Simulation summary

DFT-LDA run on Sn3NiTe4 (R3m) finished: unit cell volume (hexagonal axes, 24 atoms) = 650.2 Å³
GGA-PBEsol run on bcc Mg finished: unit cell volume = 44.76 Å³, number of atoms in the cell = 2, volume per atom = 22.38 Å³
GGA-PBEsol run on Hf₃Te₂Se (R32, No. 155) finished: unit cell volume (hexagonal axes, 18 atoms) = 385.1 Å³
r²SCAN+U run on SrCoPaO5 (C2/c) finished: unit cell volume (32 atoms) = 500.5 Å³
GGA-PBEsol run on wurtzite InSb (P63mc) finished: unit cell volume = 138.7 Å³, number of atoms in the cell = 4
r²SCAN run on SmLa₃Si₄O₅N₆ (P2₁3, No. 198) finished: unit cell volume = 1069 Å³, number of formula units Z = 4
PET-OMat-S (machine-learned potential) run on PtTi₂SiGe (I4/m, No. 87) finished: unit cell volume = 618.1 Å³, number of formula units Z = 8, volume per atom = 15.45 Å³
rev-vdW-DF2 run on PbSn₃O₄ (Cm, No. 8) finished: unit cell volume (16 atoms) = 290.9 Å³, volume per atom = 18.18 Å³
MACE-MPA-0 (machine-learned potential) run on PbGe₂STe₂ (Cm, No. 8) finished: unit cell volume = 342.7 Å³, number of atoms in the cell = 12
CHGNet 0.3.0 (machine-learned potential) run on rocksalt ZrC (Fm-3m, No. 225) finished: unit cell volume = 105.2 Å³, number of formula units Z = 4
r²SCAN run on AcNaTe₂ (P6₃/mmc, No. 194) finished: unit cell volume = 307.4 Å³, number of formula units Z = 2
r²SCAN run on NiAgCu2 (P2/m) finished: unit cell volume (4 atoms) = 50.62 Å³
PET-OMAD-S (machine-learned potential) run on Ga₄C₃ (R-3m, No. 166) finished: unit cell volume (hexagonal axes) = 259.3 Å³, number of formula units Z = 3, volume per atom = 12.35 Å³
Stillinger-Weber (force field) run on Hg₄SeTe₃ (I-42m, No. 121) finished: unit cell volume (16 atoms) = 515.8 Å³
r²SCAN run on PtFeSr₂O₆ (R-3, No. 148) finished: unit cell volume (hexagonal axes, 30 atoms) = 363.6 Å³
r²SCAN run on NiIr₈ (I4/mmm, No. 139) finished: unit cell volume (Z = 2) = 251.3 Å³
r²SCAN0 run on ErAlO3 (Pnma) finished: unit cell volume = 196.4 Å³, number of formula units Z = 4, volume per atom = 9.820 Å³
r²SCAN run on ReYB₄ (Pbam, No. 55) finished: unit cell volume (24 atoms) = 248.4 Å³
GGA-PBEsol run on Al₂Si₂O₇ (C2/m, No. 12) finished: unit cell volume = 215.3 Å³, number of atoms in the cell = 22
r²SCAN run on OsPS (P2₁/c, No. 14) finished: unit cell volume (12 atoms) = 184.7 Å³
HSE12 run on Au₄Ti (I4/m, No. 87) finished: unit cell volume = 168.5 Å³, number of atoms in the cell = 10
HSE run on InAgTe₂ (R3m, No. 160) finished: unit cell volume (hexagonal axes, 12 atoms) = 413.0 Å³, volume per atom = 34.42 Å³
GGA-PBEsol run on HgRa₂SeO₆ (Fm-3m, No. 225) finished: unit cell volume = 580.9 Å³, number of atoms in the cell = 40, volume per atom = 14.52 Å³
GGA-PBEsol run on NiV₂Ta (Ama2, No. 40) finished: unit cell volume (16 atoms) = 216.6 Å³